| compound | space group | case | method | remark | result |
|---|---|---|---|---|---|
| Ga$_2$Ba$_2$O$_5$ | #74 | - | r²SCAN | has imaginary modes | min. phonon freq. (imag. as negative) -195 cm^-1; frequency of the highest phonon mode 874 cm^-1; highest LO phonon frequency at Γ 874 cm^-1 |
| Zn$_3$Au$_2$NiSc$_3$ | #189 | - | r²SCAN | - | hyperbolic bandwidth 0.00 eV; ⟨ε$_2$^inter⟩ (800–2500 nm) 37 |
| NiTaS$_3$ | #11 | - | r2SCAN+rVV10 | - | elastic tensor component C$_{44}$ 15.0 GPa; elastic tensor component C$_{55}$ 10.6 GPa; elastic tensor component C$_{66}$ 36.2 GPa; elastic tensor component C$_{15}$ 4.8 GPa; elastic tensor component C$_{25}$ 4.2 GPa; elastic tensor component C$_{35}$ -2.8 GPa |
| Pt$_6$NiCo$_2$ | #69 | - | r²SCAN | - | magnitude of the spin contribution to the cobalt magnetic moment in the presence of SOC 2.27 μ_B; magnitude of the spin contribution to the nickel magnetic moment in the presence of SOC 1.04 μ_B; magnitude of the spin contribution to the platinum magnetic moment in the presence of SOC 0.34 μ_B; spin contribution to the total magnetic moment with SOC 7.26 μB per formula unit |
| Sb(0001) on top of polar orthorhombic hafnia-type HfO$_2$(100) | - | - | r2SCAN+rVV10 with HSE06 band edges | - | Φ$_{Bn}$ 2.58 eV |
| Ti$_3$C$_2$ | #12 | - | r²SCAN | - | mean atomic volume 12.1 Å3/atom |
| MoWNb$_2$Se$_8$ | #156 | neutral Nb-site vacancy (site 2 of 2), 36-atom simulation cell, with respect to the elemental phases | PET-OMat-S (machine-learned potential) | doubtful: it includes the strain energy of another functional's geometry | defect formation enthalpy ΔH$_f$ 4.20 eV |
| MgCs$_2$Ge | #63 | - | B3LYP | - | calculated VBM–CBM gap 0.94 eV |
| AuZn2 | I4/mmm | - | r²SCAN | - | density of states at the Fermi level 0.24 per eV per atom |
| Cd(CH4N2S)2(SCN)2·2H2O | P-1 | self-trapped hole | r2SCAN+rVV10 | - | stabilisation energy of the self-trapped state 0.56 eV; height of the level above the top of the valence band 1.59 eV; distortion energy E$_{dist}$ 1.03 eV |
| ilmenite-type magnesium metastannate | #148 | Mn incorporated on the Sn sublattice | r2SCAN with HSE06 band edges | - | (+2/+1) level relative to the valence band maximum 0.36 eV; (+2/+1) level's depth below the conduction band minimum 4.15 eV; (+1/0) level relative to the valence band maximum 0.91 eV; donor ionization energy (+1/0) 3.61 eV; acceptor ionization energy (0/-1) 3.79 eV; (0/-1) level's depth below the conduction band minimum 0.73 eV |
| La$_3$CSe$_2$ | #15 | - | r2SCAN+rVV10 | - | absorption cross section per unit volume of a small sphere in water from 400 to 700 nm 12 μm²/μm³; absorption cross section per unit volume of a small sphere in water from 700 to 1350 nm 12 μm²/μm³ |